{"formula": "ThZnPN", "sg": "P3m1", "xc": "HSE06+D3", "formation energy [eV per atom]": -1.19}
{"formula": "B19 IrW", "xc": "DFT-PBE", "density of states within about 0.2 eV of the Fermi level [states/eV per atom]": 0.606, "mean Fermi velocity [10⁵ m/s]": 5.890}
{"formula": "KGdSc4S6", "sg": "P-3m1", "xc": "DFT (r2SCAN)", "shear modulus [GPa]": 45, "Young's modulus [GPa]": 115}
{"formula": "RbAu2As (rubidium gold arsenide)", "sg": "I41/amd, #141", "xc": "HSEsol", "theoretical least direct gap [eV]": 1.26, "density [g/cm³]": 6.96, "energy above competing phases [meV/atom]": 33}
{"formula": "molysite (iron(III) chloride)", "xc": "r2SCAN+rVV10", "gain of a spin spiral over the lowest collinear order [meV per magnetic atom]": 0.5, "twist of the spin spiral [° per nm]": 230, "period of the spin spiral [Å]": 16, "angle from collinear of the spiral's nearest spins that turn [°]": 69}
{"formula": "ordered Zn0.5Cd0.5Te", "sg": "P-4m2, #115", "xc": "PET-OMAD-S (machine-learned potential)", "volume [Å³ per atom]": 31.0}
{"formula": "Mg6SbP2", "sg": "Immm, #71", "xc": "r2SCAN, from the optical spectrum", "plasma energy of the free electrons [eV]": 4.52}
{"formula": "PbCl2-type barium bromochloride", "sg": "Pnma, #62", "xc": "r2SCAN+rVV10", "net magnetic moment [μB per atom]": 0.00}
{"formula": "PtO2 (platinum(IV) oxide)", "sg": "R-3m, #166", "case": "compare: structure", "xc": "PBE against the same structure", "energy in PBE above the lower structure in its try's report [meV per atom]": 1}
{"formula": "LaVGe3 (lanthanum vanadium germanide)", "sg": "P63/mmc, #194", "xc": "r2SCAN+rVV10", "density [g/cm³]": 6.95, "energy above competing phases [meV/atom]": -55, "cohesive energy [eV/atom]": 4.93, "states at Fermi level [per eV per atom]": 0.13}
{"formula": "MnFeCrO4", "sg": "Imma", "xc": "DFT (r2SCAN)", "net magnetic moment [μB per atom]": 0.43, "experiment": "MnFeCrO4 (spinel, Fd-3m): saturation moment per atom = 0.03 μB"}
{"formula": "CaCo2As2 (calcium cobalt arsenide)", "sg": "I4/mmm, #139", "xc": "DFT (r2SCAN)", "bulk modulus [GPa]": 92}
{"formula": "intermetallic Mn4Ni4PtSn", "sg": "R-3m, #166", "xc": "DFT (r2SCAN)", "largest atomic moment [μB]": 3.83, "magnetisation [T]": 0.00, "size of the spin polarisation at Fermi level [%]": 0.0, "lead of parallel spins over the best other order [meV per magnetic atom]": -7}
{"formula": "HfSeTe", "sg": "P3m1, #156", "xc": "DFT-PBE", "density of states within about 0.4 eV of the Fermi level [states/eV per atom]": 0.202}
{"formula": "epsilon-titanium dihydride", "xc": "DFT (LDA)", "density of states within about 0.2 eV of the Fermi level [states/eV per atom]": 0.404}
{"formula": "GdLuO3 (gadolinium lutetium oxide)", "sg": "R-3, #148", "xc": "DFT (r2SCAN)", "volume [Å³ per atom]": 14.4}
{"formula": "intermetallic LiCoGa2", "sg": "Fm-3m, #225", "xc": "linear response in PBEsol", "electron-phonon coupling λ": 0.40}
{"formula": "LiNbO3-type magnesium metatitanate", "xc": "DFT (r2SCAN)", "electronic permittivity": 4.69, "lowest optical vibration at Γ [cm⁻¹]": 250, "highest vibration at Γ, with the longitudinal shift [cm⁻¹]": 834, "mean frequency of the polar vibrations [cm⁻¹]": 306}
{"formula": "SnGeSi2O8", "sg": "Pmmm, #47", "case": "+1.5% uniaxial strain along [010]", "xc": "DFT-PBEsol", "theoretical smallest direct gap [eV]": 2.193}
{"formula": "Cs2PbSe2 (cesium lead selenide)", "sg": "C2/c, #15", "xc": "DFT (r2SCAN)", "formation energy [eV per atom]": -1.09}
{"formula": "AgAlGe (silver aluminum germanide)", "sg": "Ama2, #40", "xc": "DFT (r2SCAN)", "width of the hyperbolic range of photon energy [eV]": 0.00, "chroma C*": 0.00, "lightness L*": 92, "redness a*": 0.00, "yellowness b*": 0.00, "least plasma energy over polarisations [eV]": 6.05}
{"formula": "ordered Ga0.5Al0.5N", "sg": "P4/mmm, #123", "case": "-2% uniaxial strain along [001]", "xc": "DFT (LDA)", "lowest optical phonon at the zone centre (negative if imaginary) [cm⁻¹]": 235.1}
{"formula": "KNdTiO4", "sg": "P4/nmm", "xc": "r2SCAN+rVV10", "density [g/cm³]": 5.11, "energy above competing phases [meV/atom]": -36}
{"formula": "ThRu3C (thorium ruthenium carbide)", "sg": "Pm-3m, #221", "xc": "DFT (r2SCAN)", "formation energy [eV per atom]": -0.30}